1. orthorhombic O12Pu3Rb4Y [Immm, No. 71]: r²SCAN+U nearest neighbours (Pu–O) 1.97 Å, nearest neighbours (Y–O) 2.27 Å, nearest neighbours (Rb–O) 3.04 Å